Calculated properties

HfVSi in P4/nmm, compare: elements
functional: PBEsol
volume in PBEsol: 15.54 Å³ per atom
formation energy in PBEsol: -0.776 eV per atom

V5S8 in C2/m, compare: elements
functional: PBEsol
volume in PBEsol: 15.45 Å³ per atom
formation energy in PBEsol: -1.051 eV per atom
largest moment on an atom in PBEsol: 1.24 μB